r2SCAN+U gives tetragonal BeV2O6 in P4_32_12 (remark: the magnetic order is undecided) a net magnetic moment of 0.00 μB/formula unit.
DFT (PBEsol) predicts that 2H-barium cobaltite has a net magnetic moment of 1.0 μB/formula unit.
SOGGA predicts that MnAuCuAl in F-43m has a net magnetic moment of 3.63 μB/formula unit.
r2SCAN meta-GGA gives Y3MnNi8 in R3m a net magnetic moment of 5.41 μB/formula unit.
HSE06+D3 predicts that AgCoCl3 in Cmc21 (remark: not the ground state) has a net magnetic moment of 3.0 μB/formula unit.
r2SCAN meta-GGA predicts that double perovskite barium calcium tungstate in Fm-3m has a net magnetic moment of 0.00 μB/formula unit.
DFT (PBEsol) gives rhombohedral Hf3NH4 in R-3m a net magnetic moment of 0.00 μB/formula unit.
r2SCAN meta-GGA gives MnNbO4 in C2/m a net magnetic moment of 0.00 μB/formula unit.